Simulation summary

DFT-r2SCAN run on Ag1 Al1 Cr4 Se8 (space group F-43m) finished: conduction-band effective mass = 0.47 m0
DFT-PBEsol run on Al3 Ga1 N4 (space group C2/m) finished: conduction-band effective mass = 0.38 m0